Calculated properties

Pr₃AgLi₂Cl₁₂ (P6̄, No. 174), temperature: 300 / PET-OMat, anharmonic (SCPH), at 300 K, on a structure that the potential relaxed and DFT didn't / equilibrium volume at room temperature (SCPH, MLIP) 23.89 A^3/atom